Compound & Symmetry & Method & Result \\
\hline
GeSnSi$_4$N$_8$ & Pm & MACE-MPA-0 (machine-learned potential) & conventional cell volume (14 atoms) 165.8 Å³ \\
PbTa2O6 & C2/m & SevenNet-l3i5 (machine-learned potential) & conventional cell volume (18 atoms) 275.4 Å³ \\